First-principles data

formula & symmetry & theory & remark & result \\
\hline
V$_{2}$FeCoPd$_{6}$Ni$_{6}$ & I-42m, no. 121 & vdW-DF-cx & another spin order may be lower & total spin moment 8.38 μB/formula unit \\
Ni2CuSi & Fm-3m & r²SCAN & - & net moment 0.00 μB/formula unit \\
Ba$_{4}$Ti$_{2}$Nb$_{10}$O$_{17}$F$_{2}$ & I4/mmm, no. 139 & r²SCAN & - & net magnetic moment 0.00 μB per formula unit \\
Ti$_{2}$MnFe & P4/mmm, no. 123 & GGA-PBE & - & net moment 0.55 μB/formula unit \\
Ni$_{5}$AuIn$_{2}$ & I4/mmm, no. 139 & r2SCAN-L & another spin order may be lower & magnetic moment per formula unit 0.60 μB \\
K$_{2}$FeFCl$_{4}$ & P4/mmm, no. 123 & r²SCAN & not the ground state & magnetic moment 5.00 μB/formula unit \\
AlGe$_{2}$Si$_{2}$As & P3m1, no. 156 & r2SCAN+rVV10 & - & total magnetic moment 0.00 μB/formula unit \\
WCoGe & Pnma & r²SCAN & - & total spin moment 0.43 μB/formula unit \\
SrPbNdCoTi2O9 & P3c1 & r2SCAN+rVV10 & 4f moments left out & magnetic moment 0.00 μB/formula unit \\
Rb$_{3}$CoBr$_{5}$ & Pnma, no. 62 & r2SCAN+U+rVV10 & - & net moment per formula unit 0.00 μB \\
Ni$_{7}$Cd & Fm-3m, no. 225 & GGA-PBEsol & another spin order may be lower & total magnetic moment 3.22 μB per formula unit \\
TlC2O2 & Fmmm & r2SCAN+rVV10 & - & net magnetic moment 0.00 μB/formula unit \\
Hf2GeO6 & I41/a & HSE06 & - & total spin moment 0.00 μB/formula unit \\
TiTe$_{5}$ & Cmmm, no. 65 & HSE03 & another spin order may be lower & magnetic moment 1.4 μB/formula unit \\
Ni10SnSi & C2/m & r²SCAN & another spin order may be lower & total magnetic moment 4.11 μB per formula unit \\
CuCrZrS$_{4}$ & Imma, no. 74 & r²SCAN & - & magnetic moment 0.00 μB/formula unit \\
WTa$_{5}$Cr$_{2}$N$_{8}$ & C2/m, no. 12 & r²SCAN & doubtful: the run may have ended in a false, metastable or unconverged electronic or spin state & net moment per formula unit 0.00 μB \\
BaBi$_{2}$O$_{4}$ & C2/m, no. 12 & r²SCAN & - & total spin moment per formula unit 0.00 μB \\
Ga$_{2}$Al$_{3}$ & R-3m, no. 166 & r²SCAN & - & total magnetic moment 0.00 μB/formula unit \\
Cu$_{2}$Mg$_{11}$O$_{13}$ & Immm, no. 71 & r²SCAN & the magnetic order is undecided & net moment per formula unit 2.00 μB \\
TiCo$_{5}$ & Cmmm, no. 65 & r²SCAN & - & net magnetic moment per formula unit 6.88 μB \\
Ti5Ta2B10N2 & R-3m & r²SCAN & - & total magnetic moment per formula unit 0.00 μB \\
MnWF$_{6}$ & R-3, no. 148 & PW91 & - & magnetic moment per formula unit 3.00 μB \\
MnTa$_{2}$O$_{5}$F$_{2}$ & I-4m2, no. 119 & r2SCAN+U & - & net magnetic moment 0.00 μB/formula unit \\
Cs$_{3}$BaSrBiO$_{6}$ & C2, no. 5 & r²SCAN & - & total spin moment per formula unit 0.00 μB \\
GdTa$_{3}$O$_{9}$ & Pnma, no. 62 & r²SCAN & - & total spin moment 0.00 μB per formula unit \\
ZnBe$_{2}$O$_{3}$ & Cc, no. 9 & r²SCAN & - & total spin moment per formula unit 0.00 μB \\
NdNiSb2 & P4/nmm & GGA-PBEsol & other calculations of this phase find no net moment & net moment 3.35 μB per formula unit \\
Ni$_{3}$Cu & Pmmn, no. 59 & LDA & - & net moment per formula unit 1.42 μB \\
NaNbOCl$_{4}$ & C2, no. 5 & r2SCAN+rVV10 & - & total spin moment 0.00 μB/formula unit \\
L12 TiCo$_{3}$ & Pm-3m, no. 221 & r²SCAN & doubtful & net magnetic moment 2.76 μB per formula unit \\
TaTi$_{3}$Pt$_{2}$Al$_{6}$ & P3m1, no. 156 & r²SCAN & another spin order may be lower & net moment 2.50 μB/formula unit \\